Compound  Space group  Theory  Result
cubic WV  Pm-3m, #221  r2SCAN  conventional cell volume 28.82 Å³; number of formula units Z 1; volume per atom 14.41 Å³
CoSi  Pnma  SevenNet-0 (machine-learned potential)  volume of the unit cell (Z = 4) 94.27 Å³